Computed values

| Crystal | Space group | Case | Theory | Remark | Computed band gap [eV] |
|---|---|---|---|---|---|
| monoclinic CsKSiSe3 | C2/m, No. 12 | - | r2SCAN+rVV10 | - | 2.37 |
| triclinic BaSrGdBiO6 | P-1, No. 2 | - | HSE | - | 3.59 |
| NaCeSe2 | R-3m | - | r2SCAN+rVV10 | - | 0.87 |
| NaLi2Ge3SeS5 | P-1 | - | HSEsol | - | 2.64 |
| Al5As2Sb3 | R-3m | - | HSE12 | - | 0.00 |
| Pu2O2S | P-3m1 | - | r²SCAN | doubtful | 0.00 |
| trigonal AgIrSbO6 | P-31c, No. 163 | - | HSE | - | 0.35 |
| monoclinic Ta3Ir2PdGaAlIn | Pm, No. 6 | [001] axis strained uniaxially by +1.5% | GGA-PBEsol | - | 0.00 |